Simulation summary

## monoclinic Ge7Si5 (space group Pm, #6), neutral V_Ge defect (site 5 of 7), 24-atom host supercell
r²SCAN results
average outward displacement of the defect's nearest neighbors: -0.301 Å
maximum host-atom displacement Δr_max: 0.464 Å

## Ba4CaAl5Sn (space group P-6m2), neutral Ba vacancy (14-fold site), 33-atom cell
r²SCAN results
average outward displacement of the defect's nearest neighbors: -0.114 Å
maximum host-atom displacement Δr_max: 0.550 Å